Computed values

AuTeBr7 (space group P-1)
functional: r²SCAN+rVV10
cell volume (Z = 2): 601.6 Å³
volume per atom: 33.42 Å³

V4C2AsP3 (space group Pm)
functional: rVV10
cell volume (10 atoms): 124.5 Å³

ZnGa2GeN4 (space group Pmn21)
functional: HSE06
cell volume: 181.8 Å³
number of formula units Z: 2

tetragonal PbTiO3 (space group P4mm)
functional: PBE
cell volume: 70.27 Å³
number of atoms in the cell: 5
volume per atom: 14.05 Å³

GaAlN2 (space group P2/m)
functional: PBEsol
cell volume: 106.3 Å³
number of formula units Z: 3

InGa3Se4 (space group P21/m)
functional: PBE+D3(BJ)
cell volume: 411.6 Å³
number of formula units Z: 2

Zr2Ni (space group I4/mcm)
functional: LDA
cell volume (12 atoms): 206.5 Å³

Sr3In (space group P4/mmm)
functional: vdW-DF2
cell volume: 176.4 Å³
number of formula units Z: 1

GaHf3N2 (space group P-6m2)
functional: r²SCAN
cell volume (6 atoms): 84.60 Å³

Nd10In3Te3 (space group P-62m)
functional: r²SCAN
cell volume (Z = 1): 501.6 Å³

β-LiAl
functional: r²SCAN
cell volume: 253.5 Å³
number of formula units Z: 8

C15 LaRh2 (space group Fd-3m)
functional: r²SCAN
cell volume (24 atoms): 447.8 Å³